r2SCAN+rVV10 run on Y2Zr2O7 pyrochlore finished: conventional cell volume = 1147 Å³, number of atoms in the cell = 88
PBEsol run on TaVO5 in Pmc21 finished: conventional cell volume (Z = 2) = 217.4 Å³
r2SCAN run on Ir3CuZn4 in Pmmm finished: conventional cell volume (Z = 1) = 107.1 Å³, volume per atom = 13.38 Å³
optPBE-vdW run on RbKAu2Se2 in P-3m1 finished: conventional cell volume (6 atoms) = 176.3 Å³, volume per atom = 29.39 Å³